Simulation summary

Formula	Space group	Method	Result
B2 Co2 Pu1	I4/mmm	DFT-PBEsol	volume of the unit cell 113.5 Å³; number of formula units Z 2; volume per atom 11.35 Å³
Cr6 In1 P1	Pm-3	HSEsol	volume of the unit cell (8 atoms) 95.37 Å³
hexagonal NiTe	-	SevenNet-l3i5 (machine-learned potential)	volume of the unit cell (Z = 2) 73.95 Å³; volume per atom 18.49 Å³
Zn3CdSe4	Amm2	HISS+SOC	volume of the unit cell (16 atoms) 405.3 Å³
Ta4W3Ge	I4/mcm	DFT-r2SCAN	volume of the unit cell (Z = 4) 541.8 Å³
Ag1 Cl5 Cs2 F1 Tl1	I4mm	DFT-PBEsol	volume of the unit cell (20 atoms) 541.3 Å³; volume per atom 27.06 Å³
Ir2 Ru1 Zn9	P63/mmc	DFT-r2SCAN	volume of the unit cell (Z = 2) 325.4 Å³
ZnPSeS2	C2/m	DFT-r2SCAN	volume of the unit cell 442.2 Å³; number of atoms in the cell 20
CdRh2Zn	Fm-3m	DFT (LDA)	volume of the unit cell 227.8 Å³; number of formula units Z 4; volume per atom 14.24 Å³
CuAu-ordered Ga2AsSb	P-4m2	DFT-PBEsol	volume of the unit cell (4 atoms) 102.3 Å³; volume per atom 25.57 Å³
Al8 Pd4 Y1	I4/mmm	DFT-r2SCAN	volume of the unit cell 416.8 Å³; number of formula units Z 2
C2 Nb3	R-3c	DFT-PBEsol	volume of the unit cell (hexagonal axes, Z = 6) 382.3 Å³
Co3 La2 Os1	P63/mmc	DFT-PBE	volume of the unit cell (12 atoms) 206.6 Å³
Cu1 O2 Sn1	P4mm	rVV10	volume of the unit cell 64.59 Å³; number of atoms in the cell 4
C2 Nb1 W1	P63/mmc	DFT-r2SCAN	volume of the unit cell (Z = 2) 86.00 Å³
C2 Hf1 Ta1	R-3m	PET-OMat-S (machine-learned potential)	volume of the unit cell (hexagonal axes, Z = 3) 141.7 Å³; volume per atom 11.81 Å³
KTaO3	Pm-3m	r2SCAN+D3(BJ)-ATM	volume of the unit cell (Z = 1) 63.22 Å³
WRu2Cu	Fm-3m	MACE-MPA-0 (machine-learned potential)	volume of the unit cell 223.2 Å³; number of atoms in the cell 16
B2 CoFe	-	DFT (LDA)	volume of the unit cell (Z = 1) 21.22 Å³; volume per atom 10.61 Å³
LuFe2Pb2	I4/mmm	DFT-PBEsol	volume of the unit cell 203.6 Å³; number of formula units Z 2
Br2 Cd1 I2 Mg1	Pmm2	PBE+D3(BJ)+SOC	volume of the unit cell 213.3 Å³; number of formula units Z 1
CrHfN2	P4/mmm	SevenNet-l3i5 (machine-learned potential)	volume of the unit cell 42.34 Å³; number of atoms in the cell 4
6R-PbI2	-	r2SCAN+rVV10	volume of the unit cell (hexagonal axes) 383.3 Å³; number of formula units Z 3; volume per atom 42.59 Å³
Mg4 O8 Pb1 Si1	P3m1	DFT-PBEsol	volume of the unit cell (14 atoms) 161.9 Å³
Sn2(SO4)F2·H2O	P21/c	r2SCAN+rVV10	volume of the unit cell 624.5 Å³; number of atoms in the cell 48
NaCaB5O6(OH)6·5H2O	P-1	DFT (LDA)	volume of the unit cell 614.4 Å³; number of formula units Z 2
Pt1 Si3 Sr1	I4mm	DFT-r2SCAN	volume of the unit cell 184.9 Å³; number of atoms in the cell 10; volume per atom 18.49 Å³
WAlO4	P21/c	DFT-r2SCAN	volume of the unit cell 121.3 Å³; number of formula units Z 2
Ca1 Cs4 Sb2	R-3m	DFT-PBE	volume of the unit cell (hexagonal axes, Z = 3) 1326 Å³
Li2 O2 Pb1	Pm	DFT-r2SCAN	volume of the unit cell (Z = 4) 278.2 Å³
Sb1 Sr2	I4/mmm	DFT-r2SCAN	volume of the unit cell (12 atoms) 453.1 Å³; volume per atom 37.76 Å³
K1 O8 Pt4	C2/m	DFT-HSE06	volume of the unit cell 438.9 Å³; number of formula units Z 2